DFT results

r2SCAN+U run on Co3Nb(PO4)4 [Pm, monoclinic] finished: C44 = 44.9 GPa, C55 = 39.2 GPa, C66 = 28.9 GPa, C15 = -3.3 GPa, C25 = 1.5 GPa, C35 = -11.8 GPa
r²SCAN run on Nb2Co2GaBi [I-42d] (remark: without LO-TO splitting) finished: top zone-centre optical mode = 288 cm-1